rhombohedral UHICl (R3m) | r2SCAN+rVV10 shifted to the HSE06 gap | theoretical onset energy in excess of the band gap Eg: 0.02 eV | direct optical absorption onset E_onset at 10 μm⁻¹: 2.50 eV | absorption coefficient at 589 nm from direct transitions: 0.00 per μm | theoretical maximum power conversion efficiency of a 0.5 μm thick solar cell from direct absorption: 15.7 %
Tl3Ho2ScS6 (C2/m) | r2SCAN+rVV10 shifted to the HSE06 gap (remark: 4f levels left out) | theoretical onset energy in excess of the band gap Eg: 1.22 eV | direct optical absorption onset E_onset at 10 μm⁻¹: 3.36 eV | absorption coefficient at 589 nm from direct transitions: 0.00 per μm | theoretical maximum power conversion efficiency of a 0.5 μm thick solar cell from direct absorption: 3.8 %
monoclinic MnAlTeO6 (C2/c) | r2SCAN+U shifted to the HSE06 gap | theoretical onset energy in excess of the band gap Eg: 0.12 eV | direct optical absorption onset E_onset at 10 μm⁻¹: 2.81 eV | absorption coefficient at 589 nm from direct transitions: 0.00 per μm | theoretical maximum power conversion efficiency of a 0.5 μm thick solar cell from direct absorption: 12.5 %
monoclinic Pr2OCl3 (C2/m) | r2SCAN+rVV10 shifted to the HSE06 gap (remark: 4f levels left out) | theoretical onset energy in excess of the band gap Eg: 0.00 eV | direct optical absorption onset E_onset at 10 μm⁻¹: 1.73 eV | theoretical maximum power conversion efficiency of a 0.5 μm thick solar cell from direct absorption: 29.2 %
rhombohedral Rb3Tb3TeS8 (R-3m) | r2SCAN+rVV10 shifted to the HSE06 gap (remark: 4f levels left out) | theoretical onset energy in excess of the band gap Eg: 0.14 eV | direct optical absorption onset E_onset at 10 μm⁻¹: 2.69 eV | absorption coefficient at 589 nm from direct transitions: 0.00 per μm | theoretical maximum power conversion efficiency of a 0.5 μm thick solar cell from direct absorption: 9.3 %
tetragonal Nb2Ir2InSb (I-42d) | r2SCAN shifted to the HSE06 gap | theoretical onset energy in excess of the band gap Eg: 0.43 eV | direct optical absorption onset E_onset at 10 μm⁻¹: 1.93 eV | absorption coefficient at 589 nm from direct transitions: 19 per μm | theoretical maximum power conversion efficiency of a 0.5 μm thick solar cell from direct absorption: 23.5 %
Nb3PoBr7 (P3m1) | r2SCAN+rVV10 shifted to the HSE06 gap | theoretical onset energy in excess of the band gap Eg: 0.00 eV | direct optical absorption onset E_onset at 10 μm⁻¹: 1.78 eV | absorption coefficient at 589 nm from direct transitions: 0.0098 per μm | theoretical maximum power conversion efficiency of a 0.5 μm thick solar cell from direct absorption: 29.7 %
triclinic Li2AgPuCl8 (P-1) | r2SCAN+rVV10 shifted to the HSE06 gap | theoretical onset energy in excess of the band gap Eg: 0.09 eV | direct optical absorption onset E_onset at 10 μm⁻¹: 1.58 eV | absorption coefficient at 589 nm from direct transitions: 2.9 per μm | theoretical maximum power conversion efficiency of a 0.5 μm thick solar cell from direct absorption: 26.5 %
BaZnPuO5 (C2/c) | r2SCAN shifted to the HSE06 gap | theoretical onset energy in excess of the band gap Eg: 0.00 eV | direct optical absorption onset E_onset at 10 μm⁻¹: 2.55 eV | absorption coefficient at 589 nm from direct transitions: 0.00 per μm | theoretical maximum power conversion efficiency of a 0.5 μm thick solar cell from direct absorption: 11.4 %
tetragonal HgGaAlSe4 (I-4) | r2SCAN+rVV10 shifted to the HSE06 gap | theoretical onset energy in excess of the band gap Eg: 0.04 eV | direct optical absorption onset E_onset at 10 μm⁻¹: 3.00 eV | absorption coefficient at 589 nm from direct transitions: 0.96 per μm | theoretical maximum power conversion efficiency of a 0.5 μm thick solar cell from direct absorption: 19.5 %
triclinic Fe5V(PO4)6 (P1) | r2SCAN+U shifted to the HSE06 gap | theoretical onset energy in excess of the band gap Eg: 0.01 eV | direct optical absorption onset E_onset at 10 μm⁻¹: 2.87 eV | absorption coefficient at 589 nm from direct transitions: 0.91 per μm | theoretical maximum power conversion efficiency of a 0.5 μm thick solar cell from direct absorption: 9.1 %
orthorhombic BaZrSe3 (Pnma) | r2SCAN+rVV10 shifted to the HSE06 gap | theoretical onset energy in excess of the band gap Eg: 0.08 eV | direct optical absorption onset E_onset at 10 μm⁻¹: 1.79 eV | absorption coefficient at 589 nm from direct transitions: 21 per μm | theoretical maximum power conversion efficiency of a 0.5 μm thick solar cell from direct absorption: 30.9 %
C16H11AgF2N3O2P (P-1) | r2SCAN+rVV10 shifted to the HSE06 gap | theoretical onset energy in excess of the band gap Eg: 0.02 eV | direct optical absorption onset E_onset at 10 μm⁻¹: 2.85 eV | absorption coefficient at 589 nm from direct transitions: 0.00 per μm | theoretical maximum power conversion efficiency of a 0.5 μm thick solar cell from direct absorption: 8.1 %
triclinic Ni2Ti3V(PO4)6 (P1) | r2SCAN+U shifted to the HSE06 gap | theoretical onset energy in excess of the band gap Eg: 0.00 eV | direct optical absorption onset E_onset at 10 μm⁻¹: 1.54 eV | absorption coefficient at 589 nm from direct transitions: 0.00 per μm | theoretical maximum power conversion efficiency of a 0.5 μm thick solar cell from direct absorption: 15.5 %
rhombohedral Ni2Fe3Cr(PO4)6 (R3) | r2SCAN+U shifted to the HSE06 gap | theoretical onset energy in excess of the band gap Eg: 0.07 eV | direct optical absorption onset E_onset at 10 μm⁻¹: 1.14 eV | absorption coefficient at 589 nm from direct transitions: 6.2 per μm | theoretical maximum power conversion efficiency of a 0.5 μm thick solar cell from direct absorption: 29.6 %
rhombohedral CuHfNS (R-3m) | r2SCAN shifted to the HSE06 gap | theoretical onset energy in excess of the band gap Eg: 1.62 eV | direct optical absorption onset E_onset at 10 μm⁻¹: 3.59 eV | absorption coefficient at 589 nm from direct transitions: 0.00 per μm | theoretical maximum power conversion efficiency of a 0.5 μm thick solar cell from direct absorption: 1.4 %
triclinic BaIrO4 (P-1) | r2SCAN shifted to the HSE06 gap | theoretical onset energy in excess of the band gap Eg: 0.02 eV | direct optical absorption onset E_onset at 10 μm⁻¹: 1.91 eV | absorption coefficient at 589 nm from direct transitions: 5.7 per μm | theoretical maximum power conversion efficiency of a 0.5 μm thick solar cell from direct absorption: 26.1 %
rhombohedral CaTiTa(PO4)3 (R3c) | r2SCAN+U shifted to the HSE06 gap | theoretical onset energy in excess of the band gap Eg: 0.02 eV | direct optical absorption onset E_onset at 10 μm⁻¹: 3.79 eV | absorption coefficient at 589 nm from direct transitions: 2.0 per μm | theoretical maximum power conversion efficiency of a 0.5 μm thick solar cell from direct absorption: 13.4 %
monoclinic RhNbO4 (C2/m) | r2SCAN shifted to the HSE06 gap | theoretical onset energy in excess of the band gap Eg: 0.12 eV | direct optical absorption onset E_onset at 10 μm⁻¹: 2.74 eV | absorption coefficient at 589 nm from direct transitions: 0.00 per μm | theoretical maximum power conversion efficiency of a 0.5 μm thick solar cell from direct absorption: 9.0 %
hexagonal W2Te3Se (P-6m2) | r2SCAN+rVV10 shifted to the HSE06 gap | theoretical onset energy in excess of the band gap Eg: 0.82 eV | direct optical absorption onset E_onset at 10 μm⁻¹: 1.75 eV | absorption coefficient at 589 nm from direct transitions: 23 per μm | theoretical maximum power conversion efficiency of a 0.5 μm thick solar cell from direct absorption: 9.1 %
LiCa2Zn2P3 (P63/mmc) | r2SCAN shifted to the HSE06 gap | theoretical onset energy in excess of the band gap Eg: 0.90 eV | direct optical absorption onset E_onset at 10 μm⁻¹: 3.00 eV | absorption coefficient at 589 nm from direct transitions: 0.53 per μm | theoretical maximum power conversion efficiency of a 0.5 μm thick solar cell from direct absorption: 12.3 %
tetragonal K5NaO2Se (P4/mmm) | r2SCAN+rVV10 shifted to the HSE06 gap | theoretical onset energy in excess of the band gap Eg: 0.06 eV | direct optical absorption onset E_onset at 10 μm⁻¹: 2.71 eV | absorption coefficient at 589 nm from direct transitions: 2.5 per μm | theoretical maximum power conversion efficiency of a 0.5 μm thick solar cell from direct absorption: 21.2 %
rhombohedral Rb3Ce3NpS8 (R-3m) | r2SCAN+rVV10 shifted to the HSE06 gap | theoretical onset energy in excess of the band gap Eg: 0.00 eV | direct optical absorption onset E_onset at 10 μm⁻¹: 2.44 eV | absorption coefficient at 589 nm from direct transitions: 0.00 per μm | theoretical maximum power conversion efficiency of a 0.5 μm thick solar cell from direct absorption: 10.9 %
AgCuNiF6 (P-31c) | r2SCAN+U shifted to the HSE06 gap | theoretical onset energy in excess of the band gap Eg: 0.00 eV | direct optical absorption onset E_onset at 10 μm⁻¹: 1.26 eV
tetragonal Sr2Pb2ErCu3O8 (P4/mmm) | r2SCAN shifted to the HSE06 gap (remark: 4f levels left out) | theoretical onset energy in excess of the band gap Eg: 0.06 eV | direct optical absorption onset E_onset at 10 μm⁻¹: 2.80 eV | absorption coefficient at 589 nm from direct transitions: 0.00 per μm | theoretical maximum power conversion efficiency of a 0.5 μm thick solar cell from direct absorption: 15.2 %
Ba2BiFeS5 (Pnma) | r2SCAN+rVV10 shifted to the HSE06 gap | theoretical onset energy in excess of the band gap Eg: 0.24 eV | direct optical absorption onset E_onset at 10 μm⁻¹: 2.71 eV | absorption coefficient at 589 nm from direct transitions: 0.00 per μm | theoretical maximum power conversion efficiency of a 0.5 μm thick solar cell from direct absorption: 13.1 %
monoclinic InSbO4 (P2_1/c) | r2SCAN shifted to the HSE06 gap | theoretical onset energy in excess of the band gap Eg: 0.61 eV | direct optical absorption onset E_onset at 10 μm⁻¹: 4.65 eV | absorption coefficient at 589 nm from direct transitions: 0.00 per μm | theoretical maximum power conversion efficiency of a 0.5 μm thick solar cell from direct absorption: 1.7 %
Mg2MnTiN4 (P2/m) | r2SCAN shifted to the HSE06 gap | theoretical onset energy in excess of the band gap Eg: 0.75 eV | direct optical absorption onset E_onset at 10 μm⁻¹: 2.52 eV | absorption coefficient at 589 nm from direct transitions: 0.32 per μm | theoretical maximum power conversion efficiency of a 0.5 μm thick solar cell from direct absorption: 14.1 %
triclinic CuC3N7H4 (P-1) | r2SCAN+rVV10 shifted to the HSE06 gap | theoretical onset energy in excess of the band gap Eg: 0.13 eV | direct optical absorption onset E_onset at 10 μm⁻¹: 2.64 eV | absorption coefficient at 589 nm from direct transitions: 0.00 per μm | theoretical maximum power conversion efficiency of a 0.5 μm thick solar cell from direct absorption: 9.6 %
Cu2HfSeS2 (C2/m) | r2SCAN shifted to the HSE06 gap | theoretical onset energy in excess of the band gap Eg: 0.35 eV | direct optical absorption onset E_onset at 10 μm⁻¹: 2.48 eV | absorption coefficient at 589 nm from direct transitions: 6.1 per μm | theoretical maximum power conversion efficiency of a 0.5 μm thick solar cell from direct absorption: 20.1 %
orthorhombic Rb2Cu2ZrTe4 (C222) | r2SCAN+rVV10 shifted to the HSE06 gap | theoretical onset energy in excess of the band gap Eg: 0.45 eV | direct optical absorption onset E_onset at 10 μm⁻¹: 2.57 eV | absorption coefficient at 589 nm from direct transitions: 0.30 per μm | theoretical maximum power conversion efficiency of a 0.5 μm thick solar cell from direct absorption: 14.6 %
monoclinic AgAs2O6 (C2/m) | r2SCAN shifted to the HSE06 gap | theoretical onset energy in excess of the band gap Eg: 0.45 eV | direct optical absorption onset E_onset at 10 μm⁻¹: 2.20 eV | theoretical maximum power conversion efficiency of a 0.5 μm thick solar cell from direct absorption: 16.9 %